We ran DFT (PBEsol) on Mg3Sn2S2Te3 [R3m, no. 160] and found that its unit-cell volume (hexagonal axes, Z = 3) is 741.7 Å³. When RbKBaSrI6 [R3, no. 146] is calculated with DFT (PBEsol), the unit-cell volume (hexagonal axes) is 1488 Å³ and the number of formula units Z is 3. When La2NbPt3Si4 [P-4m2, no. 115] is calculated with r2SCAN meta-GGA, the unit-cell volume (Z = 1) is 188.0 Å³. When Sc2HfAlC [P4/mmm, no. 123] is calculated with r2SCAN meta-GGA, the unit-cell volume is 89.39 Å³ and the number of formula units Z is 1. When NbW2Mo [F-43m, no. 216] is calculated with DFT (PBEsol), the unit-cell volume is 255.2 Å³ and the number of atoms in the cell is 16. We ran HSE06 hybrid DFT on La2HfWO8 [C2] and found that its unit-cell volume (Z = 2) is 332.9 Å³ and its volume per atom is 13.87 Å³. We ran DFT (PBEsol) on Hg2Pd3 [C2/m, no. 12] and found that its unit-cell volume is 164.4 Å³ and its number of formula units Z is 2. We ran DFT (PBEsol) on Ti3Mg [Pm-3m, no. 221] and found that its unit-cell volume (4 atoms) is 69.19 Å³. When Gd5O4(TeO3)2Cl3 [C2/m, no. 12] is calculated with r2SCAN meta-GGA, the unit-cell volume is 694.0 Å³ and the number of formula units Z is 2. When RbKBiO3 [C2/c, no. 15] is calculated with r2SCAN meta-GGA, the unit-cell volume (Z = 4) is 503.0 Å³ and the volume per atom is 20.96 Å³. When CsBa2SnS4Cl [P21/c, no. 14] is calculated with optB86b-vdW, the unit-cell volume is 1101 Å³ and the number of formula units Z is 4. We ran r2SCAN-L on TiTaNbAl5 [P4/mmm, no. 123] and found that its unit-cell volume (8 atoms) is 128.3 Å³. We ran r2SCAN meta-GGA on Ti4GaC3 MAX phase and found that its unit-cell volume (Z = 2) is 190.4 Å³ and its volume per atom is 11.90 Å³. When Sc2CF2 [R-3m, no. 166] is calculated with HSE06+D3, the unit-cell volume (hexagonal axes) is 199.0 Å³ and the number of atoms in the cell is 15. We ran r2SCAN meta-GGA on LaCu3Zn2 [Cmmm, no. 65] and found that its unit-cell volume (12 atoms) is 197.3 Å³ and its volume per atom is 16.44 Å³. When Ba4Nd2Cu6O13 [Fmmm, no. 69] is calculated with r2SCAN meta-GGA, the unit-cell volume (Z = 4) is 1444 Å³ and the volume per atom is 14.44 Å³.